{"formula": "Sr2BiGeS5(010) surface", "sg": "Cmc21, no. 36", "case": "outermost layer S, subsurface S", "xc": "r²SCAN+rVV10", "surface energy γ [J m-2]": 0.62}
{"formula": "C4H3N2O3PZn", "sg": "P21/c", "xc": "r²SCAN+rVV10", "distance to the convex hull [meV per atom]": 222, "energy of cohesion [eV atom⁻¹]": 5.06, "ρ_calc [g/cc]": 2.53}
{"formula": "Ba2Pt4InSn3", "sg": "P-4m2, no. 115", "xc": "DFT-r2SCAN", "colour parameter L*": 83, "a*": -5, "CIELAB b*": 18, "C*": 18}
{"formula": "Y2Rh3Si5", "sg": "C2/c, no. 15", "xc": "DFT-r2SCAN", "Y 4d partial density of states at the Fermi level per eV per Y atom": 0.45, "Rh 4d partial density of states at the Fermi level per eV per Rh atom": 0.48, "Si 3p partial density of states at the Fermi level per eV per Si atom": 0.22}
{"formula": "Ba9Te2Se", "sg": "C2/m, no. 12", "xc": "DFT-r2SCAN", "bulk modulus B0 [GPa]": 13}
{"formula": "Sr2Rh4PdSn3", "sg": "P-4m2, no. 115", "xc": "DFT-r2SCAN", "colour parameter L*": 77, "a*": -1, "CIELAB b*": 2, "C*": 3}
{"formula": "P-3m1 AgScSe2 (10-12) on top of R-3m Ba2PCl (0001)", "xc": "r²SCAN+rVV10", "shortest interatomic distance across the interface [Å]": 2.44}
{"formula": "Ba2AgAu6Sn", "sg": "C2/m, no. 12", "xc": "DFT-r2SCAN", "DOS(EF) (with SOC) [per eV per atom]": 0.34}
{"formula": "CrTiTaO6", "sg": "P42nm", "case": "gap: HSE06, wavelength: 285, period: 78, width: 23, height: 117", "xc": "Meep, on r²SCAN with the gap of HSE06", "wire-grid extinction ratio (ER) at λ = 285 nm [dB]": 6.8, "WGP transmittance at 285 nm [%]": 83}
{"formula": "Ag3TcCl7", "sg": "Cm", "xc": "r²SCAN+rVV10", "formation energy [eV atom⁻¹]": -0.80}
{"formula": "K2LiGaF6", "sg": "Fm-3m", "case": "Si on Ga's site", "xc": "DFT-HSE06", "remark": "further charges may be stable", "donor level (+1/0) above Ev [eV]": 8.26, "donor level (+1/0) below Ec [eV]": 0.76}
{"formula": "Sr4CaO5", "sg": "I4/m, no. 87", "case": "Li_Sr center, optimal growth conditions for forming the defect", "xc": "r²SCAN with HSE06 band edges", "remark": "further charges may be stable", "defect formation energy at the valence band maximum (q = +1) [eV]": 1.47, "defect formation energy at the valence band maximum (q = 0) [eV]": 1.72, "defect formation energy at the valence band maximum (q = -1) [eV]": 2.71}